Within HSE, CsHB<sub>2</sub>P<sub>2</sub>O<sub>9</sub> [P2<sub>1</sub>/c] is found to have a calculated least direct gap of 7.90 eV and a calculated band gap with spin-orbit coupling of 7.90 eV. Within r²SCAN, SrAcGaO<sub>4</sub> [I4mm] is found to have a lowest optical phonon at the zone centre (negative if imaginary) of 97.29 cm⁻¹, a mean electronic relative permittivity of 4.085, a long-wavelength refractive index (mean over directions) of 2.021 and a birefringence (extraordinary less ordinary index) of 0.010. a (010)-oriented Ta<sub>4</sub>TiC<sub>5</sub> surface [Immm] (thickness t = 8.8 Å) was studied in N12, where its density of states within about 0.2 eV of the Fermi level equals 0.322 states/eV per atom. Within r2SCAN shifted to the HSE06 gap, CsPb<sub>2</sub>O<sub>4</sub> [R3m] is found to have a refractive index at long wavelengths of 2.04, an electronic permittivity of 4.17, a refractive index at 589 nm of 2.16, a birefringence at long wavelengths of 0.033, a birefringence at 589 nm of 0.017 and a Abbe number of 9.4.